DFT results

| crystal | symmetry | case | method | remark | result |
|---|---|---|---|---|---|
| monoclinic Y6As2PS3 | C2/m | - | r2SCAN | - | distance to the convex hull 7 meV/atom; crystal binding energy relative to isolated atoms 5.65 eV/atom; electronic DOS g(EF) 0.32 per eV per atom; unrenormalised electronic heat capacity coefficient 8.9 mJ/(mol K²); mass density 4.95 g/cm^3 |
| V2MnCo3Si2 | Pn-3m | double counting: fixed, bands: pbesol, kelvin: 600 | PBEsol+DMFT at 600 K with a fixed double counting | - | magnetic-ion character at the poorer band edge in DMFT, set to 0 if gapless or if a wide band determines the gap 0.00 %; electronic heat capacity coefficient by DMFT 48 mJ/(mol K²) |
| orthorhombic Ca2PdO4 | Pbam | - | r2SCAN | - | vibrational entropy at 50 K 4.9 J/(mol K); vibrational entropy at 100 K 23.8 J/(mol K); vibrational entropy at 200 K 76.3 J/(mol K); vibrational entropy at 298 K 124.6 J/(mol K); vibrational entropy at 600 K 231.0 J/(mol K); vibrational entropy at 1000 K 317.1 J/(mol K) |
| orthorhombic V2Cr2Al5 | Immm | - | PBEsol+DMFT | - | electronic specific heat coefficient 52.461 mJ/(mol K²) |
| CoBiSb | Pmn21 | - | r2SCAN | - | distance to the convex hull 136 meV/atom; crystal binding energy relative to isolated atoms 3.11 eV/atom; electronic DOS g(EF) 0.33 per eV per atom; unrenormalised electronic heat capacity coefficient 2.34 mJ/(mol K²); mass density 10.04 g/cm^3; E_form (SOC) 0.100 eV/atom |
| hexagonal ordered W0.5Mo0.5N | P-6m2 | on the lattice of NbMoN2 | PBEsol+DMFT | - | electronic specific heat coefficient 2.978 mJ/(mol K²) |
| Mn6CoNi | P-6m2 | 1 + 1 superlattice | PBEsol+DMFT | - | electronic specific heat coefficient 40.648 mJ/(mol K²) |
| monoclinic Mn5Al | C2/m | - | r2SCAN | - | distance to the convex hull 8 meV/atom; crystal binding energy relative to isolated atoms 3.40 eV/atom; electronic DOS g(EF) 0.52 per eV per atom; unrenormalised electronic heat capacity coefficient 7.38 mJ/(mol K²); mass density 5.80 g/cm^3 |
| tetragonal ordered Mg0.5Hg0.5Se | P-4m2 | - | r²SCAN+rVV10 | - | vibrational entropy at 50 K 18.4 J/(mol K); vibrational entropy at 100 K 37.2 J/(mol K); vibrational entropy at 200 K 64.8 J/(mol K); vibrational entropy at 298 K 83.2 J/(mol K); vibrational entropy at 600 K 117.0 J/(mol K); vibrational entropy at 1000 K 142.2 J/(mol K) |
| tetragonal Pt2NiAg | P4/mmm | - | PBEsol+DMFT | - | electronic specific heat coefficient 27.544 mJ/(mol K²) |
| B19 TiAu | - | at 2.5 GPa | PBEsol+DMFT | - | electronic specific heat coefficient 12.556 mJ/(mol K²) |
| orthorhombic BaIn2Te4 | Cccm | - | r²SCAN+rVV10 | - | CV,m at 50 K 98.7 J/(mol K); CV,m at 100 K 144.9 J/(mol K); CV,m at 200 K 165.9 J/(mol K); CV,m at 298 K 170.8 J/(mol K); CV,m at 600 K 173.6 J/(mol K); CV,m at 1000 K 174.3 J/(mol K) |
| SrN2 | I4/mmm | - | PET-OMAD-S (machine-learned potential) | - | entropy (298.15 K) 73.59 J/(mol K) |
| Ti5Mn4 | C2/m | double counting: fixed, bands: pbesol, kelvin: 600 | PBEsol+DMFT at 600 K with a fixed double counting | - | magnetic-ion character at the poorer band edge in DMFT, set to 0 if gapless or if a wide band determines the gap 0.00 %; electronic heat capacity coefficient by DMFT 40.5 mJ/(mol K²) |
| amorphous (HfO2)0.476(Al2O3)0.22(TiO2)0.305 | - | - | r²SCAN+rVV10 | a learned potential made the glass | phonon contribution to the entropy at 300 K 2.04 k_B per atom; vibrational zero-point energy 77.3 meV/atom |
| tetragonal Ag4Zn3 | I4/mmm | - | r2SCAN | - | distance to the convex hull 19 meV/atom; crystal binding energy relative to isolated atoms 2.30 eV/atom; electronic DOS g(EF) 0.26 per eV per atom; unrenormalised electronic heat capacity coefficient 4.27 mJ/(mol K²); mass density 9.39 g/cm^3 |